DFT results

We ran r2SCAN shifted to the HSE06 gap on MgAl2O4 [R3m] and found that its threshold energy for direct absorption of 1 per micrometer is 6.75 eV, its calculated absorption onset relative to the band gap is 0.40 eV, its threshold energy for direct absorption of 10 per micrometer is 7.59 eV, its direct optical absorption coefficient α at λ = 589 nm is 0.00 per μm and its η$_{max}$ of an ideal 0.5 μm thick solar cell (direct transitions only) is 0.0 %.
We ran r2SCAN+rVV10 with HSE06 band edges on F$_{\mathrm{Se}}$ in monoclinic Li$_2$SnSe$_3$ [Cc, No. 9] (site 4a at 0.29 0.42 0.9, in the growth that favours it most) and found that its formation energy for E$_F$ in the middle of the band gap is 1.26 eV.
We ran r²SCAN on rhombohedral CsRbAl$_2$F$_8$ [R$\bar{3}$, No. 148] and found that its E_above_hull is 112 meV/atom, its cohesive energy E$_c$ is 4.84 eV/atom and its volumetric mass density is 3.05 g/cc.
When monoclinic CsKFe$_2$Si$_2$O$_8$ [P2$_1$, No. 4] is calculated with r2SCAN+U+rVV10, at 0 K, by one route, the spontaneous electric polarisation (P$_s$) is 3.6 μC/cm2.
We ran r2SCAN+rVV10 on triclinic Ni$_{26}$Bi$_{15}$S$_{16}$ [P1, No. 1] and found that its volumetric mass density is 8.57 g/cc and its DOS at E$_F$ is 0.35 per eV per atom.
When orthorhombic MgCdSb$_4$ [F222, No. 22] (temperature: 600, bands: hse06, carriers: holes, doping: 19) is calculated with phonons at Γ and the response to a field (r2SCAN+rVV10), the ε$_s$ (AMSET input) is 20.1 and the effective polar optical phonon energy ħω_po is 13 meV.
We ran r²SCAN on monoclinic Y$_2$CuS$_4$ [P2$_1$/m, No. 11] and found that its DOS at E$_F$ is 0.077 per eV per atom.
When monoclinic HfSnGe$_2$O$_8$ [Cm, No. 8] is calculated with r²SCAN, the E$_{form}$ is -2.22 eV/atom.
We ran r²SCAN on rhombohedral Sc$_4$PdGaAl$_2$ [R$\bar{3}$m, No. 166] and found that its EFG tensor eigenvalue V$_{zz}$ for Pd is 1.54 ×10²¹ V/m², its Pd-site field-gradient asymmetry parameter is 0.00, its magnitude of the Pd quadrupole coupling constant is 24.6 MHz, its frequency of the uppermost Pd NQR line is 7.39 MHz, its EFG tensor eigenvalue V$_{zz}$ for Ga is -0.69 ×10²¹ V/m² and its Ga-site field-gradient asymmetry parameter is 0.00.
We ran r2SCAN+rVV10 on rhombohedral Rb$_3$La$_3$PaS$_8$ [R$\bar{3}$m, No. 166] and found that its onset of opposite-spin states below the top of the valence band is 2.38 eV and its opposite-spin conduction band edge above the CBM is 0.08 eV.
We ran r2SCAN+rVV10 on C6H5BrN2O [P21/c] and found that its stiffness matrix element C$_{11}$ is 23.9 GPa, its stiffness matrix element C$_{12}$ is 10.1 GPa, its stiffness matrix element C$_{13}$ is 14.5 GPa, its stiffness matrix element C$_{22}$ is 23.5 GPa, its stiffness matrix element C$_{23}$ is 7.5 GPa and its stiffness matrix element C$_{33}$ is 17.8 GPa.
When tetragonal Mg$_4$In$_2$N [I4$_1$/amd, No. 141] is calculated with r²SCAN, the wavelength of the reflectance dip is 660 nm and the reflectance R(λ$_{dip}$) is 51 %.
We ran PBEsol+DMFT on tetragonal Y$_3$Pd$_2$Al [P4/mmm, No. 123] and found that its largest lasting magnetic moment of any d shell in the paramagnetic regime is 0.000 μ_B, its largest instantaneous d-shell magnetic moment is 0.747 μ_B and its quasiparticle mass enhancement factor m*/m$_b$ is 1.005.
We ran r²SCAN on ZnBe2Te3 [Cc] and found that its E_above_hull is 10 meV/atom, its cohesive energy E$_c$ is 3.14 eV/atom, its volumetric mass density is 5.27 g/cc and its formation enthalpy with spin-orbit coupling is -0.479 eV/atom.
When tetragonal MgHfZr$_2$N$_4$ [P4/mmm, No. 123] is calculated with r²SCAN, the bulk modulus is 250 GPa.
We ran r2SCAN+rVV10 on Y3NTe3 [P21/c] and found that its stiffness matrix element C$_{46}$ is -7.2 GPa.